DFT results

## orthorhombic OPtSn (space group Pca2_1)
r2SCAN results
unit cell volume (12 atoms): 194.9 Å³

## tetragonal CHf2N2Zr (space group I4mm)
PBEsol results
cell volume: 141.5 Å³
number of atoms in the cell: 12
volume per atom: 11.79 Å³

## monoclinic Ga2PaRu (space group P2_1/m)
r2SCAN results
cell volume: 144.9 Å³
number of formula units Z: 2

## tetragonal GaHfNbTi (space group P4mm)
PET-MAD-S 1.6 (machine-learned potential) results
unit-cell volume (Z = 1): 71.79 Å³
volume per atom: 17.95 Å³